At the DFT (PBEsol) level, Ag (Fm-3m) shows a unit-cell volume (4 atoms) of 66.56 Å³ and a volume per atom of 16.64 Å³.